DFT results

At the r2SCAN+rVV10 shifted to the HSE06 gap level, triclinic C17H15ClN2O5 in P-1 shows a refractive index (589 nm, 22° from c) of 1.62, a refractive index for 589 nm light polarised at an angle of 4° to the a-axis of 1.87 and a refractive index at 589 nm in a direction 31° from the b axis of 2.29.

At the r2SCAN+rVV10 shifted to the HSE06 gap level, monoclinic Gd2Cl3 in C2/m shows a refractive index (589 nm, 17° from c) of 2.34, a refractive index for 589 nm light polarised at an angle of 45° to the a-axis of 2.60 and a refractive index at 589 nm for light polarized along b of 2.78.